With r2SCAN+rVV10, we obtain for Ca10AlTi8NbSi10O50 [#2] a net magnetic moment μ of 0.00 Bohr magnetons per atom.